{"compound": "Ni₃Sn₄ contact to β-Ga₂O₃(2̄01)", "method": "r²SCAN", "γ_int [J m⁻²]": 1.45}
{"compound": "V₂Ga₅ contact to InAlAs₂(110)", "method": "r²SCAN", "γ_int [J m⁻²]": 0.98}
{"compound": "HfN contact to c-BN(001)", "method": "r²SCAN", "γ_int [J m⁻²]": 2.78}
{"compound": "Cu contact to AlGaAs₂(110)", "method": "r²SCAN", "γ_int [J m⁻²]": 1.08}
{"compound": "Sc₂Sb contact to GaN(0001)", "method": "r²SCAN", "γ_int [J m⁻²]": -0.91}
{"compound": "Hf₃Si₂ contact to InAlAs₂(110)", "method": "r²SCAN", "γ_int [J m⁻²]": 0.85}
{"compound": "Ta contact to CdS(0001)", "method": "r²SCAN", "γ_int [J m⁻²]": -0.32}
{"compound": "Pt₃In contact to Ge(001)", "method": "r²SCAN", "γ_int [J m⁻²]": -0.14}
{"compound": "In contact to BAs(001)", "method": "r²SCAN", "γ_int [J m⁻²]": 0.32}
{"compound": "VGe₂ contact to Ge(110)", "method": "r²SCAN", "γ_int [J m⁻²]": 0.91}
{"compound": "Zr3Cu4Si2 on InAlP2(110)", "method": "r²SCAN", "γ_int [J m⁻²]": 0.37}
{"compound": "TiB₂ contact to InGaAs₂(110)", "method": "r²SCAN", "γ_int [J m⁻²]": 2.37}